Calculated properties

When ScPtCuZn (F-43m) is calculated with r2SCAN, the volume of the conventional unit cell is 244.3 Å³, the number of formula units Z is 4 and the volume per atom is 15.27 Å³. When stannite-type copper manganese tin selenide is calculated with PBEsol, the unit cell volume is 367.3 Å³ and the number of formula units Z is 2. We ran MACE-MPA-0 (machine-learned potential) on TiSnO4 (Cmmm) and found that its volume of the conventional unit cell (Z = 2) is 139.6 Å³ and its volume per atom is 11.63 Å³. We ran rev-vdW-DF2 on AlB2-type NbB2 (P6/mmm) and found that its unit cell volume is 27.91 Å³ and its number of formula units Z is 1. We ran PBE on Nb3In (Fm-3m) and found that its cell volume is 303.6 Å³ and its number of formula units Z is 4. When PbZn11Ti24O60 (Imm2) is calculated with r2SCAN, the unit-cell volume (Z = 2) is 2577 Å³ and the volume per atom is 13.42 Å³. We ran r2SCAN on BaLaScHfO6 (R3) and found that its unit cell volume (hexagonal axes) is 455.3 Å³ and its number of formula units Z is 3. When Nb4SeTe7 (Pm) is calculated with rev-vdW-DF2, the unit cell volume is 314.9 Å³ and the number of formula units Z is 1. When Cu3Au-type Cu3Pt is calculated with PBEsol, the volume of the unit cell (4 atoms) is 49.33 Å³. We ran r2SCAN on Y2ScIn2 (P4/mbm) and found that its cell volume V (10 atoms) is 274.1 Å³. When tetragonal barium titanate is calculated with PET-OMat-S (machine-learned potential), the cell volume (Z = 1) is 67.65 Å³. When RuNiSi4 (R-3m) is calculated with PBE, the cell volume (hexagonal axes) is 260.6 Å³, the number of atoms in the cell is 18 and the volume per atom is 14.48 Å³. When sodium manganese dioxide (P-1) is calculated with CHGNet 0.3.0 (machine-learned potential), the volume of the conventional unit cell is 45.14 Å³ and the number of formula units Z is 1. When YAgPb (P-62m) is calculated with r2SCAN, the unit cell volume is 221.6 Å³ and the number of atoms in the cell is 9. We ran PBEsol on ZrPtSi (P-62m) and found that its volume of the unit cell (9 atoms) is 145.1 Å³ and its volume per atom is 16.12 Å³. When ordered In0.4Al0.6As (I-4m2) is calculated with rMS-RPBEl, the unit cell volume (20 atoms) is 511.1 Å³.